Calculated properties

* Ca₃Bi₃As₂PSeS₂ (P1): DFT (r2SCAN) unit cell volume (Z = 1) 312.1 Å³, volume per atom 26.01 Å³
* La₇Sn₃C₂ (I4/mmm): DFT (r2SCAN) unit cell volume 726.0 Å³, number of formula units Z 2, volume per atom 30.25 Å³